hybrid DFT (HSE06) predicts that Cs4ZnH6 (Cm) has a computed bandgap energy of 3.83 eV.
DFT (r2SCAN) predicts that Cu2AuAl (Pmmn, #59) has an imaginary part of the interband dielectric function at 3 eV of 12 and an imaginary part of the interband dielectric function at 5 eV of 5.9.
r2SCAN+rVV10 predicts that CsMnAs (P4/nmm, #129) (at 300 K) has a median vg of heat-carrying phonons along the direction of lowest κ of 0.85 km/s and a median phonon scattering time for heat-carrying modes in the direction of poorest heat conduction of 15 ps.
hybrid DFT (HSE06) gives CaLaMnNbO6 (Pc, #7) a computed Eg (direct) of 3.91 eV.
r2SCAN+rVV10 predicts that Pnnm Bi2O2S(021) on Pnma MoO3(100) has a work of interfacial separation of 0.274 J/m2, a minimum distance across the interface d_min of 2.85 Å and an interface dipole barrier of -1.63 eV.
DFT (r2SCAN) predicts that La6RhPt5 (C2/m, #12) has a computed electronic band gap Eg with SOC included of 0.00 eV.
r2SCAN+rVV10 gives CaMg5Sb4 (P-3m1, #164) (at 300 K) a κ_lat (a axis) of 1.8 W m-1 K-1, a lattice thermal conductivity κl in the b direction of 1.8 W m-1 K-1 and a c-axis phonon thermal conductivity kph of 1.8 W m-1 K-1.
DFT (PBEsol) predicts that KCuH2 (C2/m) (remark: without LO-TO splitting) has a highest phonon wavenumber at q = 0 (without LO–TO splitting) of 1386 cm^-1.
DFT (r2SCAN) gives Ba14SrIr (Imm2, #44) a site-projected magnetic moment of Sr of 0.04 μ_B.
r2SCAN+rVV10 shifted to the HSE06 gap predicts that C32H36N2 (P-1, #2) has a static index of refraction (electronic only) of 1.94, a high-frequency dielectric constant of 3.77, a refractive index at a wavelength of 589 nm of 2.30, a Δn(λ → ∞) of 0.758, an optical birefringence at 589 nm of 1.508 and a lowest photon energy with direct absorption coefficient α_dir ≥ 1 μm⁻¹ of 2.43 eV.
DFT (r2SCAN) gives KPbB5O9 (P21/c) a me* of 2.00 m_0.
SevenNet-l3i5 (machine-learned potential) gives CaBi2S3O (Cm, #8) a minimum optical phonon frequency ω_min at the Γ point (imaginary modes negative) of -43.08 cm^-1.
hybrid DFT (HSE06) predicts that GaAl3P2Sb2 (Amm2, #38) (-3% uniaxial strain along [001], other dimensions held) has a computed bandgap energy of 1.13 eV.
N12 gives LiNbOsSi (F-43m, #216) a minimum optical phonon frequency ω_min at the Γ point (imaginary modes negative) of 217.7 cm^-1.
r2SCAN+rVV10 with HSE06 band edges predicts that an As_Te center in ZnInAsTe (R3m, #160) (in the growth that favours it most) has a formation energy ΔEf with the Fermi level at the center of the bandgap of 0.10 eV.
DFT (r2SCAN) predicts that AlNb3(AsO4)6 (R3, #146) has a Froehlich coupling parameter of the electron polaron of 6.85, a hole Fröhlich parameter αh of 8.71 and an average LO phonon energy of 78 meV.
r2SCAN+rVV10 gives RuOBr2 (Immm, #71) a volume per atom of 20.6 Å³ per atom.
r2SCAN+rVV10 gives TlGdP2Se6 (P21, #4) a spin splitting between the valence band edges of 0.01 eV and an E_CBM(opposite spin) − E_CBM of 0.07 eV.
DFT (r2SCAN) predicts that Zr4Ru3Ir (Pmmm, #47) has a modulus of elasticity in shear of 72.0 GPa, an E-modulus of 192 GPa, a Poisson's ratio of 0.34, a D_calc of 10.3 g/cc, an incompressibility K of 195 GPa and a universal anisotropy index A^U of 0.04.
DFT (r2SCAN) predicts that Na2SrMg(PO4)2 (C2/c, #15) (at 300 K) has a lattice thermal conductivity κL of 1.9 W m-1 K-1, an isotopically pure κph of 1.9 W m-1 K-1, a κph with boundary scattering for 100 nm grains of 1.7 W m-1 K-1, a thermal diffusivity of the lattice of 0.74 mm²/s and an isochoric heat capacity Cv of 2.53 MJ/(m³ K).
PET-OMat-S (machine-learned potential) gives the (110) surface of Pd2Au6Al (C2/m) (8.7 Å film) a surface energy per unit area of 1.04 J/m2.
DFT (PBEsol) gives LuPdSi (P63/mmc, #194) a computed bandgap energy of 0.00 eV.
DFT (r2SCAN) predicts that MgRh2Se4 (Fd-3m) has a Rh–Se nearest-neighbor distance of 2.50 Å and a Mg–Se nearest-neighbor distance of 2.58 Å.
r2SCAN+rVV10 predicts that Ba3Zn2Sb4 (C2/m, #12) has a modulus of elasticity in shear of 21.9 GPa, an E-modulus of 55.1 GPa, a Poisson's ratio of 0.26, a D_calc of 5.75 g/cc, an incompressibility K of 37.3 GPa and a universal anisotropy index A^U of 0.51.